First-principles data

3C-gallium phosphide by GGA-PBEsol → unit cell volume 160.8 Å³, number of formula units Z 4
NbS₂Se₂W [P3m1] by PBE+D3(BJ) → volume of the unit cell (Z = 1) 115.5 Å³
intermetallic Ta₂IrAl₃ [P6₃/mmc] by r²SCAN → unit cell volume 183.1 Å³, number of formula units Z 2
In4TeSe2S [Pm] by rVV10 → unit cell volume 253.6 Å³, number of formula units Z 1, volume per atom 31.69 Å³
CoAg3Ti4 [C222] by EAM (force field) → volume of the conventional unit cell (16 atoms) 270.5 Å³
GaPSe₄ [I4̄] by PET-OMat-S (machine-learned potential) → unit cell volume (Z = 2) 338.5 Å³
Sr₂HfSnO₆ (strontium hafnium tin oxide) [P4/mbm] by GGA-PBE → unit-cell volume (20 atoms) 276.6 Å³, volume per atom 13.83 Å³
CsK₂VSe₄ (cesium potassium vanadium selenide) [I4̄2m] by r²SCAN+rVV10 → unit-cell volume 577.4 Å³, number of formula units Z 2, volume per atom 36.09 Å³
lonsdaleite-type tin by GFN1-xTB (tight binding) → unit cell volume (4 atoms) 138.1 Å³
ZrSnS₃ (zirconium tin sulfide) [Pnma] by r²SCAN → cell volume (Z = 4) 499.6 Å³
CaZr(BO3)2 [R-3] by r²SCAN → volume of the unit cell (hexagonal axes) 340.5 Å³, number of atoms in the cell 30, volume per atom 11.35 Å³
GeO₈Zr₃ [Cmmm] by MACE-MPA-0+D3(BJ) (machine-learned potential) → unit cell volume 293.0 Å³, number of formula units Z 2, volume per atom 12.21 Å³
Cl₄OV₂ [P1̄] by r²SCAN+U+rVV10 → unit-cell volume (28 atoms) 626.9 Å³, volume per atom 22.39 Å³
YSc₂B₆ (yttrium scandium boride) [P6/mmm] by r²SCAN → cell volume V 96.39 Å³, number of formula units Z 1, volume per atom 10.71 Å³
C₄CdN₄PbS₄ [C2] by BEEF-vdW (remark: doubtful: it relaxed to a cell whose proportions differ from the given one's by over 8%) → volume of the conventional unit cell 610.8 Å³, number of atoms in the cell 28, volume per atom 21.81 Å³
WTaC₂ (tungsten tantalum carbide) [P3̄m1] by HSE → volume of the unit cell 127.3 Å³, number of formula units Z 3, volume per atom 10.61 Å³
O₆TeTiZn [P3̄1c] by r²SCAN → unit cell volume (Z = 2) 200.2 Å³, volume per atom 11.12 Å³
magnesium cyanamide (MgCN₂) [P6₃/mmc] by HSE → cell volume V 87.24 Å³, number of formula units Z 2
Ag₂Ga₂SeTe₃ [C2] by HSEsol → cell volume 451.7 Å³, number of atoms in the cell 16, volume per atom 28.23 Å³
InGa3P3Sb [R3m] by LDA → unit cell volume (hexagonal axes) 551.0 Å³, number of formula units Z 3
intermetallic ScZrCo₂ [Fm3̄m] by r²SCAN → unit-cell volume (16 atoms) 255.8 Å³, volume per atom 15.99 Å³
intermetallic Co₂PdNi [P6̄m2] by PET-OMat-S (machine-learned potential) → cell volume V (Z = 2) 97.08 Å³
Ba2RhCd [P21/m] by r²SCAN → conventional cell volume 274.4 Å³, number of atoms in the cell 8
TaTi2S2Se4 [P3m1] by rev-vdW-DF2 → cell volume V (Z = 1) 193.5 Å³